DFT results

Calculations on Pt2PdRh4 in R-3m with HSE06 yield a computed band gap of 0.00 eV.
With HSE06, we obtain for a complex of a Si-for-Ga substitution and an As-site vacancy (Si_{Ga}–V_{As}) in GaAs (remark: Si_Ga–v_As can rearrange into a lower defect) a metastable transition level above valence band (+2/+1) of 0.70 eV, a metastable transition level below conduction band (+2/+1) of 0.65 eV, a metastable transition level above valence band (+1/0) of 0.36 eV and a metastable transition level below conduction band (+1/0) of 0.99 eV.
Calculations on Ag2CeRb2S4 in C2/m with HSE06 yield a computed band gap of 1.42 eV.
Calculations on K3Zn2F7 in I4/mmm with HSE06 yield a computed least direct gap of 7.98 eV.
Calculations on ZnMn2SnO6 in R3 (at 300 K) with r²SCAN+U yield a lattice thermal conductivity within one 100 nm grain (a) of 4.0 W/(m K), a lattice thermal conductivity within one 100 nm grain (b) of 4.0 W/(m K) and a lattice thermal conductivity within one 100 nm grain (c) of 2.9 W/(m K).
With r2SCAN, we obtain for a C-for-O substitution (C_{O}) in amorphous Zn20Sn20O60 (at.%) (arithmetic mean over sites) (remark: the same calculation in HSE06 failed its lab check; a learned potential made the glass) a transition level above valence band (0/-1) of 2.09 eV, a transition level above valence band (-1/-2) of 1.72 eV, a transition level above valence band (+2/0) of 1.92 eV and a transition level above valence band (0/-2) of 1.91 eV.
Calculations on a Li-for-Zn substitution (Li_{Zn}) in Zn2HgMgS4 in I-42m with HSE06 (remark: further charges may be stable) yield a transition level above valence band (+1/-1) of 0.40 eV and a transition level below conduction band (+1/-1) of 2.28 eV.
With r²SCAN+rVV10 with HSE06 band edges, we obtain for an O-for-Se substitution (O_{Se}) in orthorhombic SnSe in Pnma (defect formation energy minimized over growth conditions) a formation energy with Fermi level in mid gap of 0.80 eV.